We ran r²SCAN on IrPd2Zn4 [I4/mmm] and found that its interband part of Im ε(ω) at a photon energy of 3 eV is 12 and its interband part of Im ε(ω) at a photon energy of 5 eV is 5.0. We ran HSE on N_O in orthorhombic SrZrO3 [Pnma, No. 62] (site 8d at 0.21 0.54 0.71) (remark: further charges may be stable) and found that its (3+/2+) charge transition level above the VBM is 1.51 eV, its (3+/2+) charge transition level below the CBM is 3.80 eV, its (2+/0) charge transition level above the VBM is 1.96 eV, its (2+/0) charge transition level below the CBM is 3.35 eV, its (0/-) charge transition level above the VBM is 2.11 eV and its (0/-) charge transition level below the CBM is 3.20 eV. When TaMoN [P4/nmm, No. 129] is calculated with r²SCAN, the average net Bader charge per Ta atom is 1.72 e, the average net Bader charge per Mo atom is 0.06 e and the average net Bader charge per N atom is -1.77 e. We ran HSE on CuHg2InSe4 [I-42m, No. 121] and found that its calculated minimum direct energy gap is 0.29 eV, its calculated density is 6.86 g/cc and its formation energy with respect to competing phases is 4 meV/atom. We ran HSE06+SOC on mobile electrons in Cu2HgSiTeS3 [Cm, No. 8] and found that its Seebeck coefficient at 900 K and a carrier concentration of 1e+18 cm⁻³ is -507 uV/K, its Seebeck coefficient at 900 K and a carrier concentration of 1e+19 cm⁻³ is -316 uV/K and its Seebeck coefficient at 900 K and a carrier concentration of 1e+20 cm⁻³ is -152 uV/K. When the (10-10) surface of Pd5Sn [R32] (8.3 Å film) is calculated with r²SCAN, the surface formation energy is 1.6 J/m^2. We ran r2SCAN+rVV10 on CoTaTe2 [P2_1/c, No. 14] and found that its CIELAB lightness L* is 70, its CIELAB a* is 1, its CIE b* is -1 and its chroma C* is 2. We ran r²SCAN on CaCuZn [C2/m, No. 12] and found that its R at λ = 450 nm is 64 %, its R at λ = 550 nm is 71 %, its R at λ = 633 nm is 68 % and its R at λ = 650 nm is 67 %. When Gd2O2Se [P-3m1] is calculated with r²SCAN, the Néel temperature T_N is 7.1 K, the mean-field critical temperature is 13 K, the θ_CW is -32 K, the bandwidth of spin-wave excitations is 1.6 meV, the maximum magnon velocity is 0.73 km/s and the lowest spin-wave speed c_min is 0.33 km/s. When monoclinic NiP2 [C2/c, No. 15] is calculated with r2SCAN+SOC (remark: The undoped crystal's own electrons and holes change the coefficient by 10 μV/K or more up to 10¹⁹ per cm³ at 600 K and up to 10²⁰ at 900 K, and the second set's often at heavier doping and lower temperature too. Those values, of which some even have their sign reversed, hang on the gap, and on giving electrons and holes the same relaxation time. r2SCAN usually makes a gap too narrow), the intrinsic S at room temperature is -362 uV/K, the intrinsic S at 600 K is -225 uV/K and the intrinsic S at 900 K is -176 uV/K. When AgGaSiS4 [I-4, No. 82] is calculated with r²SCAN, the C16 is -1.4 GPa. We ran HSE on KH3Se2O6 [Pbcn, No. 60] and found that its calculated VBM–CBM gap is 6.1 eV. Measurements on KH3Se2O6 (Pbcn) find an optical gap of 4.88 eV (single crystal, 293 K, optical absorption edge). We ran r2SCAN+rVV10 on PdPS [Pbcn] and found that its hole density-of-states effective mass is 7.0 m0, its 300 K effective density of valence-band states N_V is 4.7e+20 per cm³ and its energy separation between the two highest valence bands is 0.00 eV. We ran r²SCAN on Y4CuAl3 [P4/mmm, No. 123] and found that its ratio of absorption cross-section to particle volume for a small sphere suspended in water at wavelengths of 400 to 700 nm is 14 μm²/μm³ and its ratio of absorption cross-section to particle volume for a small sphere suspended in water at wavelengths of 700 to 1350 nm is 4.6 μm²/μm³. We ran GGA-PBEsol on InGaAs2O8 [P-1, No. 2] (on the lattice of InGaSb2O8) (remark: without LO-TO splitting) and found that its maximum zone-center phonon frequency (no LO-TO splitting) is 629 1/cm. When Sc3Ge7 [Cmmm, No. 65] is calculated with r²SCAN, the ratio of absorption cross-section to particle volume for a small sphere suspended in water at wavelengths of 400 to 700 nm is 10 μm²/μm³ and the ratio of absorption cross-section to particle volume for a small sphere suspended in water at wavelengths of 700 to 1350 nm is 3.1 μm²/μm³.